Calculated properties

- Sc₃CuZn₃ intermetallic in Imm2: r²SCAN electric field gradient Vzz at Cu 6.76 ×10²¹ V/m², EFG asymmetry (Cu) 0.05, abs(CQ) for Cu 35.9 MHz, Cu NQR frequency ν_NQR (highest line) 18.0 MHz
- La₆CoRu intermetallic in R3̄: r²SCAN electric field gradient Vzz at La -4.63 ×10²¹ V/m², EFG asymmetry (La) 0.49, abs(CQ) for La 23.1 MHz, La NQR frequency ν_NQR (highest line) 4.82 MHz, electric field gradient Vzz at Co -0.49 ×10²¹ V/m², EFG asymmetry (Co) 0.00
- W₂Ni₃Ir₄ intermetallic in C2/m: r²SCAN electric field gradient Vzz at W -8.67 ×10²¹ V/m², EFG asymmetry (W) 0.89
- Li2LaAlO4 in I-42m: r²SCAN electric field gradient Vzz at O -0.65 ×10²¹ V/m², EFG asymmetry (O) 0.95, abs(CQ) for O 0.402 MHz, O NQR frequency ν_NQR (highest line) 0.107 MHz
- LaZnGe in P63/mmc: r²SCAN electric field gradient Vzz at Zn 2.77 ×10²¹ V/m², EFG asymmetry (Zn) 0.00, abs(CQ) for Zn 8.18 MHz, Zn NQR frequency ν_NQR (highest line) 2.45 MHz, electric field gradient Vzz at Ge -4.15 ×10²¹ V/m², EFG asymmetry (Ge) 0.00
- Rh₄La₂SbAs₃ in P4̄m2: r²SCAN electric field gradient Vzz at La 3.09 ×10²¹ V/m², EFG asymmetry (La) 0.81, abs(CQ) for La 15.4 MHz, La NQR frequency ν_NQR (highest line) 3.07 MHz, electric field gradient Vzz at Sb -17.4 ×10²¹ V/m², EFG asymmetry (Sb) 0.00
- calcium cobalt tin germanide (CaCo₄Sn₂Ge₄) in I4̄2m: r²SCAN electric field gradient Vzz at Ca 1.70 ×10²¹ V/m², EFG asymmetry (Ca) 0.00, abs(CQ) for Ca 1.67 MHz, Ca NQR frequency ν_NQR (highest line) 0.359 MHz, electric field gradient Vzz at Co 2.90 ×10²¹ V/m², EFG asymmetry (Co) 0.89
- Hf3Cu2Zn3 in P-62m: r²SCAN electric field gradient Vzz at Hf 20.6 ×10²¹ V/m², EFG asymmetry (Hf) 0.57, abs(CQ) for Hf 1677 MHz, Hf NQR frequency ν_NQR (highest line) 347 MHz, electric field gradient Vzz at Cu 0.10 ×10²¹ V/m², EFG asymmetry (Cu) 0.00
- lanthanum cobalt nickel silicide (La₂CoNiSi₄) in Amm2: r²SCAN electric field gradient Vzz at Co 0.95 ×10²¹ V/m², EFG asymmetry (Co) 0.00, abs(CQ) for Co 9.61 MHz, Co NQR frequency ν_NQR (highest line) 2.06 MHz, electric field gradient Vzz at Ni 1.59 ×10²¹ V/m², EFG asymmetry (Ni) 0.76
- Hg₂NaO₂Br in P6₂22: r²SCAN electric field gradient Vzz at Na 1.53 ×10²¹ V/m², EFG asymmetry (Na) 0.15, abs(CQ) for Na 3.85 MHz, Na NQR frequency ν_NQR (highest line) 1.93 MHz, electric field gradient Vzz at O -13.1 ×10²¹ V/m², EFG asymmetry (O) 0.58
- SrEuAg2Sb2 in P-3m1: r²SCAN+rVV10 electric field gradient Vzz at Sr -0.05 ×10²¹ V/m², EFG asymmetry (Sr) 0.00, abs(CQ) for Sr 0.401 MHz, Sr NQR frequency ν_NQR (highest line) 0.067 MHz, electric field gradient Vzz at Eu 1.17 ×10²¹ V/m², EFG asymmetry (Eu) 0.00
- Sr₂IrCuGa₄ intermetallic in Amm2: r²SCAN electric field gradient Vzz at Cu -2.03 ×10²¹ V/m², abs(CQ) for Cu 10.8 MHz, Cu NQR frequency ν_NQR (highest line) 5.43 MHz